Compound  Symmetry  System  Theory  Result
bixbyite indium oxide  -  substitutional Mg on the In site neighboring substitutional Ti on the In site  HSE06 hybrid DFT  total spin moment for q = +1 1 μ_B; total spin moment for q = 0 0 μ_B
ordered In0.4Al0.6P  No. 119  -  r2SCAN meta-GGA  wavenumber of the lowest-lying optical phonon at the Brillouin zone centre (negative if imaginary) 61.11 1/cm